Formula & Space group & Method & States at the Fermi level per eV per atom of its element (Ca 3d) & States at the Fermi level per eV per atom of its element (La 5d) & States at the Fermi level per eV per atom of its element (La 4f) & States at the Fermi level per eV per atom of its element (Ge 4s) & States at the Fermi level per eV per atom of its element (Ge 4p) & States at the Fermi level per eV per atom of its element (N 2p) \\
\hline
CaLa2GeN & P4/mmm & r²SCAN & 0.30 & 0.74 & 0.079 & 0.011 & 0.10 & 0.027 \\